Computed values

ZnNd2BaO5 (I4/mcm) by r²SCAN (remark: 4f levels left out) → energy above hull 0.0 meV/atom, density 7.16 g/cm³
Ga2Ru (Fddd) by the study of doping limits (r2SCAN, against HSE06's band edges) → n-type doping limit below the conduction-band bottom 0.12 eV, p-type doping limit above the valence-band top -1.07 eV, lower doping limit -1.07 eV
Sc4As3 (R-3m), at 4 GPa by r²SCAN → density of states within about 0.2 eV of the Fermi level 0.438 states/eV per atom
cation-ordered rock-salt Li3NbO4(110) grown on spinel Mg2GeO4(110) by r2SCAN+rVV10 → work of separation 1.11 J/m², shortest distance across 1.80 Å, interface dipole -0.48 eV
orthorhombic BaAg2(011) grown on monoclinic Y2SiO5(10-1) by r2SCAN+rVV10 (remark: this method failed a lab check: work of separation) → work of separation 0.80 J/m²
D019 InTi3 by AM05 → volume 17 Å³/atom
Ga2Cu2Se3S (C2), at 3 GPa by HSE06 → lattice constant a 12.10 Å, lattice constant b 5.515 Å, lattice constant c 5.489 Å, density 5.427 g/cm³, mean distance to the nearest neighbour 2.322 Å, shortest distance from S to its first shell of neighbours 2.270 Å
Ba2AlSbO6 (Fm-3m) by r²SCAN → mean phonon frequency (Ba) 133 cm-1, mean phonon frequency (Al) 321 cm-1, mean phonon frequency (Sb) 243 cm-1, mean phonon frequency (O) 408 cm-1
V2HfO6 (Cm) by r2SCAN+U (remark: has imaginary modes; without LO-TO splitting) → highest zone-center phonon 830 cm-1
crystalline Mo3HfN4/HfO2 interface, with 4.5 O/nm² at the interface by r2SCAN with HSE06 band edges (remark: a learned potential made the glass; doubtful) → hole barrier 3.077 eV
Ta2Mn3O8 (I41/a) by AM05 (remark: in its own antiferromagnetic order) → magnetic moment 0.0 μB/atom
Ba5AsP7 (Cm) by PBEsol → bulk modulus 40 GPa
InYb3C (Pm-3m) by r²SCAN → unscreened plasma energy of free electrons 2.67 eV, lowest plasmon 13.59 eV, sunlight absorbed by an opaque piece 54 %, daylight through a 10 nm film 42 %, mean interband ε2 from 800 to 2500 nm 23
Al2SrB28 (P1) by r²SCAN → electron density of states mass 1.2 m_e, effective density of conduction states at 300 K 3.4e+19 per cm³, distance to the next conduction band 0.81 eV, hole mass 1.3 m_e, hole density of states mass 2.7 m_e, effective density of valence states at 300 K 1.1e+20 per cm³
ZrScCuS4 (Imma) by HSE06+SOC → undoped conductivity over relaxation time (a, 600 K) 0.0029 ×10¹⁸ per Ω m s, undoped conductivity over relaxation time (a, 900 K) 0.063 ×10¹⁸ per Ω m s, undoped conductivity over relaxation time (b, 600 K) 0.0034 ×10¹⁸ per Ω m s, undoped conductivity over relaxation time (b, 900 K) 0.073 ×10¹⁸ per Ω m s, undoped conductivity over relaxation time (c, 600 K) 0.0026 ×10¹⁸ per Ω m s, undoped conductivity over relaxation time (c, 900 K) 0.053 ×10¹⁸ per Ω m s
demicheleite-(Cl) (bismuth sulfide chloride) by r2SCAN and r2SCAN+rVV10 → static dielectric constant 36
Sc(0001) on top of β-YF3-structured YF3(010) by r2SCAN+rVV10 (remark: this method failed a lab check: a work of adhesion's change between two substrates) → work of separation 0.96 J/m², work of adhesion (at most twice the metal's surface energy) 0.96 J/m², contact angle 111 degrees
NaTlSO4 (P31c) by r²SCAN → field gradient Vzz (S) 0.45 ×10²¹ V/m², field gradient's asymmetry (S) 0.00, quadrupole coupling size (S) 0.749 MHz, highest NQR line (S) 0.374 MHz
AlZnCoHf (F-43m) by r²SCAN → reflectance (450 nm) 47 %, reflectance (550 nm) 50 %, reflectance (633 nm) 49 %, reflectance (650 nm) 49 %
HgTe (mercuric telluride) (P3221) by r2SCAN and r2SCAN+rVV10 (remark: signs depend on the cell's orientation) → electrons' part of the Pockels coefficient (r11) 0.81 pm/V, electrons' part of the Pockels coefficient (r41) 0.00 pm/V
MnZrLuB6 (Pmma) by PBEsol+DMFT at 600 K with a fixed double counting → magnetic ions' share of the states at the poorer edge of the gap by DMFT, taken as 0 if there is no gap or a wide band sets it 0.00 %, mean lasting moment of the Mn atoms by DMFT 0.20 μB
full-Heusler CrCo2Si by r2SCAN+SOC → orbital moments (spins along a, Co) 0.020 μB, orbital moments (spins along a, Cr) -0.012 μB
rock-salt KF(100) grown on tetragonal Cu2WS4(001) by r2SCAN+rVV10 → work of separation 0.218 J/m², shortest distance across 3.42 Å, interface dipole -0.496 eV
Zn2Fr2Te3(010) surface (C2/m), 4.5 Å film by HSE12s (remark: doubtful: the cells may differ in a second way, such as a distortion that only some of them made, so their differences needn't come from the stated change) → theoretical smallest direct gap 2.721 eV